First-principles data

Calculations on Al₂Au₄ScY in R3̄m with r²SCAN yield a spectral width of the indefinite-permittivity range of 0.00 eV and a ⟨ε_2^inter⟩ (800–2500 nm) of 32.
With HSE, we obtain for a complex of an yttrium-for-lanthanum substitution and an oxygen vacancy in hexagonal La₂O₃ (remark: a level of Y_La(-1) may be missing) an association energy (> 0 is attractive) for E_F at the CBM of -0.12 eV.
With r²SCAN, we obtain for O₄PtSn in I4₁md a formation energy of -1.23 eV per atom.
With r2SCAN+rVV10, we obtain for C16H30N2O4 in C2 an energy spacing of the two uppermost valence bands of 0.08 eV.
Calculations on F₅KRb₅ in C2/m with HSE yield a calculated VBM–CBM gap of 0.00 eV.
Calculations on Ca2Ru2Si2C in C2/m with r²SCAN yield a principal EFG component V_zz at the Ca site of -0.50 ×10²¹ V/m², a Ca-site field-gradient asymmetry parameter of 0.02, a size of the Ca NMR quadrupolar coupling C_Q of 0.490 MHz, a highest-frequency Ca NQR line of 0.105 MHz, a principal EFG component V_zz at the Ru site of 1.59 ×10²¹ V/m² and a Ru-site field-gradient asymmetry parameter of 0.77.
With r²SCAN, we obtain for B₄Ca₂Ni₂Rh₃ in Fmmm a formation energy of -0.56 eV per atom.
Calculations on a fluorine-for-oxygen substitution in C₆H₆N₄O₃Pb in P1̄ (crystallographic site 2i, (x, y, z) = (0.21, 0.11, 0.02)) with r2SCAN+rVV10 with HSE06 band edges yield a (+1/0) charge transition level above the VBM of 2.15 eV and a (+1/0) charge transition level below the CBM of 1.44 eV.
Calculations on Na4Mg3H10 in I4/mmm with r²SCAN yield a B_0 of 36 GPa.
With r²SCAN, we obtain for Sr4Ru2O9 in P321 a magnetization M of 0.00 μB per atom.
With r2SCAN and r2SCAN+rVV10, we obtain for Bi₂MgSr₂ in Cmc2₁ a total (electronic + ionic) dielectric constant of 15.9.
Calculations on GaZnZr₆ in P4/mmm with r²SCAN yield a L* (CIELAB colour) of 81, a color coordinate a* of 1, a yellowness (b*) of 4 and a CIELAB chroma C* of 4.